DFT results

formula; space group; functional; remark; result
Ba26TmO26N; Imm2; r2SCAN0; 4f moments left out; magnetic moment per formula unit 0.00 μB
CsFeTe2; C2/m; r2SCAN+rVV10; -; magnetic moment per formula unit 0.00 μB
HgAl2S3; P-3m1; r²SCAN; -; net magnetic moment 0.00 μB per formula unit
PtCoNi6; R-3m; PBEsol; another spin order may be lower; magnetic moment per formula unit 5.45 μB
Na7Zn2Te; R3m; PBE; -; magnetic moment per formula unit 0.00 μB
HfMoC2; P63/mmc; r²SCAN; -; net moment per formula unit 0.00 μB
Rb2MnBr5; P4/mmm; r²SCAN; -; net moment 0.00 μB/formula unit
MnZnGa; P63/mmc; r²SCAN; -; net moment 0.00 μB/formula unit
NbMn2P12; C2/c; PBE; other calculations of this phase find no net moment; net magnetic moment 0.6 μB per formula unit
K3GaF6; Fm-3m; r2SCAN+rVV10; -; net moment per formula unit 0.00 μB
MnSnCl6; R3; LDA; another spin order may be lower; total spin moment 5.00 μB/formula unit
CoCu; P4/nmm; PBEsol; another spin order may be lower; total spin moment 1.6 μB/formula unit
TiVCo6N2; Fm-3m; PBE; another spin order may be lower; magnetic moment 7.42 μB/formula unit
Pt4Te3Se; R3m; r2SCAN+D4; -; magnetic moment 0.00 μB per formula unit
Li2Sr2ScAlN4; P21; r²SCAN; -; total magnetic moment 0.00 μB/formula unit
RhPd4Pt5; P4/mmm; r²SCAN; -; net magnetic moment per formula unit 3.65 μB
VHg; R-3m; PBEsol; not the ground state; net magnetic moment 0.5 μB/formula unit
FeCoSn2; P2/m; r²SCAN; other calculations of this phase find no net moment; magnetic moment 3.23 μB per formula unit
NaTiFeBiO6; R3; r²SCAN; another spin order may be lower; net moment 4.0 μB per formula unit
NaMnFeAs2; Cmme; LDA; another spin order may be lower; total spin moment 2.64 μB per formula unit
CuMnGaSe3; Cm; r²SCAN; -; net magnetic moment 0.00 μB/formula unit
m = 4 monophosphate tungsten bronze W2O4(PO4); -; r²SCAN; -; net moment per formula unit 0.00 μB
Y2ScIn2; Immm; r²SCAN; -; total spin moment 1.21 μB/formula unit
HoIn; Pm-3m; r²SCAN; 4f moments left out; total spin moment per formula unit 0.00 μB
Mn3FePt4; P4/mmm; PBEsol; not the ground state; net moment 15.82 μB per formula unit
Hf3SnO8; Immm; r²SCAN; -; net magnetic moment 0.00 μB/formula unit
Ni2TaAl; Fm-3m; r2SCAN+rVV10; -; net moment 0.00 μB per formula unit
gamma′-Ni3Al; -; BEEF-vdW; -; total magnetic moment 0.8 μB per formula unit
Pb4PoTe3; Pm-3m; r2SCAN+rVV10; -; total spin moment 0.00 μB per formula unit
Ga2Al2Ge9SiO26; P-1; r2SCAN+rVV10; -; net magnetic moment 0.00 μB/formula unit
triclinic CuWO4; -; PBEsol; not the ground state; net magnetic moment 0.98 μB per formula unit
TiNiPt2; I4/mmm; PBE; -; net magnetic moment 0.00 μB/formula unit